{"formula": "BC₃Ce₃", "sg": "P4/mmm", "xc": "r2SCAN meta-GGA", "volume per atom [Å³/atom]": 15.8}
{"formula": "BeF₂ (beryllium fluoride)", "sg": "Imm2", "xc": "DFT (PBE)", "density [g/cc]": 1.27, "formation energy with respect to competing phases [meV atom⁻¹]": 23, "E_coh per atom [eV per atom]": 5.25, "experiment": "BeF2 (amorphous, glass): density 1.982 g/cm³; BeF2 (phase not stated): cohesive energy 359.4 kcal/mol"}
{"formula": "Cs3CuF5", "sg": "C2/c", "xc": "r2SCAN meta-GGA", "magnetic moment per atom [Bohr magnetons per atom]": 0.00}
{"formula": "Al₆CoLa₂", "sg": "Fm-3m", "xc": "DFT (PBE)", "volume per atom [Å³/atom]": 20.0}